At the r²SCAN level, Pr3Si2S8Br (C2/c, No. 15) shows a formation energy per atom of -1.74 eV atom⁻¹.